{"compound": "tetragonal Ca₄SbAsO", "space_group": "I4mm", "method": "DFT-r2SCAN", "maximum Pockels coefficient r_max [pm/V]": 1.55, "(n³r)_max [pm/V]": 31.0, "maximum electro-optic figure of merit n³r/ε (ε along the field) [pm/V]": 2.03}